Calculated properties

1. CeNCl (No. 129): r2SCAN field gradient Vzz (Cl) -0.83 ×10²¹ V/m², field gradient's asymmetry (Cl) 0.00, quadrupole coupling size (Cl) 1.63 MHz, highest NQR line (Cl) 0.816 MHz
2. jamesonite Pb4FeSb6S14, geometry optimized at the r²SCAN-D4 level: PBEsol+U (remark: on the structure from r²SCAN+D4, of the electrons alone, at long wavelengths) refractive index 3.54, birefringence 0.440
3. Sc3AlSe6 (No. 36): r2SCAN electrons per atom (filled shells, Sc 3d) 1.6, electrons per atom (filled shells, Al 3p) 1.7, electrons per atom (filled shells, Se 4p) 4.7, band centre from the valence band top (filled shells, Se 4p) -2.42 eV
4. C14H12N2O6 (P21/c): HSE06 theoretical band gap 3.50 eV
5. CdIn2GeN4 (No. 121): HSE06 with spin-orbit coupling where it matters, at 300 K density-of-states mass of the holes in HSE06 1.19 mₑ
6. Au3SbTe (No. 160), 121Sb Mössbauer spectrum: r²SCAN+rVV10 isomer shift against InSb (Sb) 0.52 mm/s, quadrupole coupling (Sb) -19.24 mm/s, field gradient Vzz (Sb) 43.9 ×10²¹ V/m², field gradient's asymmetry (Sb) 0.00
7. BaAgCl6 (R-3m): PET-MAD-S 1.6 (machine-learned potential) volume 26.3 Å³ per atom
8. Y6Bi3Sb2Se (No. 12): r²SCAN+rVV10 permittivity at 633 nm (ε1) 9.8, permittivity at 633 nm (ε2) 12
9. Sr3Al2SnGe(100) surface (No. 44), 10.8 Å thick layer: r2SCAN density of states within about 0.2 eV of the Fermi level 0.642 states/eV per atom
10. Ta4AlC2 (No. 63): r2SCAN field gradient Vzz (Al) -0.53 ×10²¹ V/m², field gradient's asymmetry (Al) 0.08, quadrupole coupling size (Al) 1.89 MHz, highest NQR line (Al) 0.566 MHz, field gradient Vzz (C) -0.75 ×10²¹ V/m², field gradient's asymmetry (C) 0.34
11. potassium thiogallate (No. 5): M08-HX theoretical band gap 5.37 eV
12. Lu3TlC (Pm-3m): r2SCAN field gradient Vzz (Lu) -53.4 ×10²¹ V/m², field gradient's asymmetry (Lu) 0.00, quadrupole coupling size (Lu) 4505 MHz, highest NQR line (Lu) 965 MHz, field gradient Vzz (Tl) 0.00 ×10²¹ V/m², field gradient Vzz (C) 0.00 ×10²¹ V/m²
13. Pd2PtZn2 (No. 65): r2SCAN mean Bader charge (Pd) -0.27 e, mean Bader charge (Pt) -0.66 e, mean Bader charge (Zn) 0.60 e
14. amorphous Zr18.18Al18.18O63.64 (at.%), C interstitial: HSE06 (remark: this method missed its lab check; a learned potential made the glass) standard deviation over sites of the vertical level above valence band (charge +3 to +4) 0.54 eV, standard deviation over sites of the vertical level above valence band (charge +1 to +2) 0.50 eV, standard deviation over sites of the vertical level above valence band (charge +1 to 0) 0.34 eV, standard deviation over sites of the vertical level above valence band (charge 0 to +1) 0.33 eV, standard deviation over sites of the vertical level above valence band (charge -1 to 0) 0.47 eV, standard deviation over sites of the vertical level above valence band (charge -1 to -2) 0.47 eV
15. Ta4AuC3 (P63/mmc): r2SCAN interband ε2 (3 eV) 12, interband ε2 (5 eV) 10
16. Cu3Au-type PtCu3, temperature: 600 K: r2SCAN median free path (heat carriers) 5.9 nm, median speed (heat carriers) 2.3 km/s, median lifetime (heat carriers) 2.4 ps
17. Sr2CrZrO6 (No. 87): r²SCAN+U mean spins with what they induce (Cr) 2 μB
18. Ni2ScGe2 (I4/mmm): optB88-vdW theoretical band gap 0.00 eV
19. cubic LaP(100) with a cubic LaSe(100) overlayer: r²SCAN+rVV10 shortest distance across 2.91 Å, interface dipole -1.13 eV
20. Ag2Al2GeS6 (No. 12): r2SCAN distance to the next valence band 0.07 eV
21. ScSiO (No. 166), fixed YSiO cell: r2SCAN theoretical smallest direct gap 0.912 eV
22. ordered In0.875Ga0.125P (No. 216), Mg atom occupying a Ga lattice site, at the chemical potential limit most favorable to the defect: r²SCAN+rVV10 with HSE06 band edges formation energy with Fermi level in mid gap 0.15 eV
23. bismuth thiophosphate (No. 73), Sn atom occupying a Bi lattice site, 8e site (0, 0.25, 0.11): r²SCAN+rVV10 with HSE06 band edges emission width at 300 K (electron capture at charge 0) 0.44 eV
24. phosphorus (No. 164), hole carriers: r²SCAN with spin–orbit coupling (remark: The undoped crystal's own electrons and holes change the coefficient by 10 μV/K or more up to 10¹⁹ per cm³ at 600 K and up to 10²⁰ at 900 K, and the second set's often at heavier doping and lower temperature too. Those values, of which some even have their sign reversed, hang on the gap, and on giving electrons and holes the same relaxation time. r2SCAN usually makes a gap too narrow. HSE06 gives these bands a gap of 0.81 eV) Seebeck coefficient at 600 K (doping 1e+18 per cm³) -109 μV/K, Seebeck coefficient at 600 K (doping 1e+19 per cm³) 211 μV/K, Seebeck coefficient at 600 K (doping 1e+20 per cm³) 226 μV/K, Seebeck coefficient at 600 K (doping 1e+21 per cm³) 60 μV/K
25. β-BaCu4S3(010) with a hexagonal Co(10-10) overlayer: r²SCAN+rVV10 (remark: this method failed a lab check: work of separation) work of separation 1.66 J/m²
26. ordered InAl0.5Ga0.5BAs3 (No. 1): optB88-vdW theoretical smallest direct gap 0.317 eV
27. K3RuO3 (No. 136): r2SCAN bulk modulus 40 GPa
28. Sc2Pd9Au (No. 123): r2SCAN volume 15.7 Å³ per atom
29. GdTiSbO6 (No. 149): r2SCAN nearest neighbours (Ti–O) 1.97 Å, nearest neighbours (Sb–O) 1.98 Å, nearest neighbours (Gd–O) 2.35 Å
30. RhTe6I3 (No. 167), Rh-site vacancy, in equilibrium with the host's decomposition products: r²SCAN+rVV10 with HSE06 band edges (remark: further charges may be stable) formation energy with Fermi level at valence band top (charge +3) 1.06 eV, formation energy with Fermi level at valence band top (charge +2) 1.33 eV, formation energy with Fermi level at valence band top (charge +1) 0.68 eV, formation energy with Fermi level at valence band top (charge -1) 2.29 eV
31. Sr2Zn3AlGe4 (No. 115): r2SCAN quadrupole coupling size (Al) 4.39 MHz, highest NQR line (Al) 1.32 MHz
32. Sr3CoScO6 (No. 167): r²SCAN+U mean phonon frequency (Sr) 154 cm-1, mean phonon frequency (Co) 328 cm-1, mean phonon frequency (Sc) 310 cm-1, mean phonon frequency (O) 409 cm-1